DFT results

Formula  Space group  Functional  Result
Cs4PbO4  P21/c  r2SCAN+rVV10  electron effective mass in a direction tilted 2 degrees from the perpendicular to the ab plane 0.53 mₑ; electron mass parallel to the b-axis 0.54 mₑ; effective mass of electrons at an angle of 2° to the crystallographic a axis 0.58 mₑ
Li$_2$ScInCl$_6$  R$\bar{3}$  r2SCAN+rVV10  effective mass of electrons in the (001) plane 2.7 mₑ; effective electron mass in the c direction 2.1 mₑ
Cs2CeU2Se6  C2/m  r2SCAN+rVV10  electron mass parallel to the b-axis 0.81 mₑ; effective electron mass in the a direction 1.8 mₑ; m$_e$* (⊥ ab) 35 mₑ
Ca$_2$CdAsP  Cmc2$_1$  r2SCAN+rVV10  effective electron mass in the a direction 0.21 mₑ; effective electron mass in the c direction 0.57 mₑ; electron mass parallel to the b-axis 0.62 mₑ